Compound, Symmetry, Case, Method, Remark, Result
C₄H₉N₇, P2₁/m, -, PBEsol+D3, -, average electron effective mass 2.25 m_0
Zr2Fe3Si, P63/mmc, (11-22) surface, r2SCAN, -, surface formation energy 2.32 J/m^2
B₄P₃As, I4̄2m, -, GFN1-xTB (tight binding), -, hole effective mass m_h* harmonically averaged over directions 0.227 m_0; G_H 132.8 GPa; VRH Young's modulus 311.6 GPa; C11 297.1 GPa; C12 89.69 GPa
ScCoAs₂, P4/nmm, -, r2SCAN, -, local magnetic moment on Co 0.70 Bohr magnetons
FeGa₃, P4₂/mnm, "point defect Va_Ga, 4c site (0, 0.5, 0)", r²SCAN with HSE06 band edges, -, 0–0 transition energy for electron capture starting from charge state +3 0.59 eV; relaxation energy for electron capture in charge state +3 0.08 eV; PL band maximum ħω_max for radiative capture of a CBM electron in charge state +3 0.51 eV; emission FWHM at room temperature for electron capture in charge state +3 0.15 eV
InAl4Sb5, Imm2, at 300 K, r²SCAN+rVV10, -, κ_lat 19 W/mK; isotopically pure lattice thermal conductivity 20 W/mK; lattice thermal conductivity κ_L for 100 nm grains 6.3 W/mK; lattice thermal diffusivity 15 mm²/s; heat capacity at constant volume (C_v) 1.27 MJ/(m³ K); anharmonic phonon linewidth as a percentage of phonon frequency (weighted by heat capacity) 0.36
Ta2AlC MAX phase, P63/mmc, -, r²SCAN+SOC, -, density of electronic states g(E) within roughly 0.2 eV on either side of the Fermi level 0.334 states/eV per atom
Sr₂PdO₃, Immm, free carriers (electrons), r²SCAN + spin-orbit coupling, "The undoped crystal's own electrons and holes change the coefficient by 10 μV/K or more up to 10¹⁹ per cm³ at 600 K and up to 10²⁰ at 900 K, and the second set's often at heavier doping and lower temperature too. Those values hang on the gap, and on giving electrons and holes the same relaxation time. r2SCAN usually makes a gap too narrow. HSE06 gives these bands a gap of 2.03 eV", "S (300 K, doping 1e+18 cm⁻³) -602 uV/K; S (300 K, doping 1e+19 cm⁻³) -404 uV/K; S (300 K, doping 1e+20 cm⁻³) -212 uV/K; S (300 K, doping 1e+21 cm⁻³) -47 uV/K"
cubic SrZrO₃, -, "(110) surface, outermost layer half a layer of O, subsurface SrZrO, from the bulk band edges", r2SCAN, -, E_vac − E_CBM 2.27 eV
ZnAl₂S₄, I4̄, -, a fit to the RPA's screening (on r²SCAN's bands), -, inverse screening length μ 1.26 Å⁻¹
α-Li₂MnSnS₄, -, absolute temperature 300 K, r2SCAN, -, phonon frequency below which 50% of the heat is carried for a grain size of 100 nm 49 cm^-1; phonon frequency below which 90% of the heat is carried for a grain size of 100 nm 113 cm^-1
Fe₂Pt₂Ni₃, Cmmm, +1% strain applied along the [100] axis, EAM (force field), -, "ΔE vs. the undeformed cell 0.637 meV/atom; σ (uniaxial, tension positive) 1.752 GPa"
Ta₂Pd₉Al, P4/mmm, -, r2SCAN, -, Re ε_r at 633 nm wavelength 15; Im(ε) at 633 nm 39
Sr₄AuO₆, R3̄c, -, r2SCAN, -, density ρ 6.37 g/cm³
Ba₄US₆, R3̄c, -, r²SCAN+rVV10, -, electron occupation of the 5p subshell per barium atom 6.0; VBM-referenced center of mass of the occupied Ba 5p partial DOS -13.31 eV; electron occupation of the 6d subshell per uranium atom 2.6; electron occupation of the 5f subshell per uranium atom 2.9; VBM-referenced center of mass of the occupied U 5f partial DOS -0.89 eV; electron occupation of the 3p subshell per sulfur atom 5.1
HgUO₄, Cmmm, -, r2SCAN, -, modulus of elasticity in shear 26 GPa; elastic modulus 71 GPa